First-principles data

We ran PBEsol+DMFT at 600 K with a fixed double counting on CrFeAl$_{2}$ [Fm$\bar{3}$m] (double counting: fixed, bands: pbesol, kelvin: 600) and found that its magnetic-ion contribution to the states at the poorer edge of the DMFT gap (0 if there is no gap or a wide band sets it) is 0.00 %.
When LiMnAl$_{2}$ [Fm$\bar{3}$m] (double counting: fixed, bands: pbesol, kelvin: 600) is calculated with PBEsol+DMFT at 600 K with a fixed double counting, the magnetic-ion contribution to the states at the poorer edge of the DMFT gap (0 if there is no gap or a wide band sets it) is 0.00 %.
We ran r2SCAN+DMFT at 600 K with a fixed double counting on Mn$_{6}$Co$_{5}$Ge [Cmmm] and found that its magnetic-ion contribution to the states at the poorer edge of the DMFT gap (0 if there is no gap or a wide band sets it) is 0.00 % and its average long-lived magnetic moment of the Mn atoms from DMFT is 3.12 Bohr magnetons.
When Z phase (CrNbN) (double counting: fixed, bands: pbesol, kelvin: 600) is calculated with PBEsol+DMFT at 600 K with a fixed double counting, the magnetic-ion contribution to the states at the poorer edge of the DMFT gap (0 if there is no gap or a wide band sets it) is 0.00 %.
When Hf$_{2}$NbCrC$_{4}$ [R$\bar{3}$m] (double counting: fixed, bands: r2scan, kelvin: 600) is calculated with r2SCAN+DMFT at 600 K with a fixed double counting, the magnetic-ion contribution to the states at the poorer edge of the DMFT gap (0 if there is no gap or a wide band sets it) is 0.00 %.
When TiNb$_{5}$C$_{6}$ [C2/m] is calculated with PBEsol+DMFT at 600 K with a fixed double counting, the magnetic-ion contribution to the states at the poorer edge of the DMFT gap (0 if there is no gap or a wide band sets it) is 0.00 %.
We ran r2SCAN+DMFT at 600 K with J = 0.5 eV and a fixed double counting on Mo$_{2}$Fe$_{3}$Si [P6$_{3}$/mmc] (j: 0.5, double counting: fixed, bands: r2scan, kelvin: 600) and found that its magnetic-ion contribution to the states at the poorer edge of the DMFT gap (0 if there is no gap or a wide band sets it) is 0.00 %.
When cobalt disulphide [P6$_{3}$/mmc] (double counting: fixed, kelvin: 600) is calculated with r2SCAN+DMFT at 600 K with a fixed double counting, the magnetic-ion contribution to the states at the poorer edge of the DMFT gap (0 if there is no gap or a wide band sets it) is 0.00 %.
When Co$_{4}$Ni$_{8}$Zn$_{3}$Ga [Pm$\bar{3}$m] is calculated with PBEsol+DMFT at 600 K with a fixed double counting, the magnetic-ion contribution to the states at the poorer edge of the DMFT gap (0 if there is no gap or a wide band sets it) is 0.00 % and the average long-lived magnetic moment of the Co atoms from DMFT is 1.70 Bohr magnetons.
We ran PBEsol+DMFT at 300 K with a fixed double counting on ZrNb$_{2}$Fe$_{5}$ [R3m] (double counting: fixed, bands: pbesol, kelvin: 300) and found that its magnetic-ion contribution to the states at the poorer edge of the DMFT gap (0 if there is no gap or a wide band sets it) is 0.00 %.
We ran PBEsol+DMFT at 600 K with U = 4.5 eV and J = 0.4 eV on Na4RuO4 [I4/m] (u: 4.5, j: 0.4, double counting: following, bands: pbesol, kelvin: 600) and found that its magnetic-ion contribution to the states at the poorer edge of the DMFT gap (0 if there is no gap or a wide band sets it) is 0.00 %.
We ran PBEsol+DMFT at 600 K with a fixed double counting on BaFeCo$_{8}$Si$_{4}$ [I4/mcm] (double counting: fixed, bands: pbesol, kelvin: 600) and found that its magnetic-ion contribution to the states at the poorer edge of the DMFT gap (0 if there is no gap or a wide band sets it) is 0.00 %.